Calculated properties

crystal & space group & functional & remark & result \\
\hline
sodium thioarsenite (Na₃AsS₃) & R3c & r2SCAN+rVV10 & - & magnetic moment per formula unit 0.00 μB \\
Ni9 O15 Si2 & P1 & r2SCAN+U & - & net moment per formula unit 2.00 μB \\
C₂₀H₁₆Br₄FeS₈Se₈ & P1̄ & optB88-vdW & another spin order may be lower & magnetic moment per formula unit 4.71 μB \\
Po1 Te3 Tl2 & P3̄m1 & r2SCAN+rVV10 & - & magnetic moment 0.00 μB/formula unit \\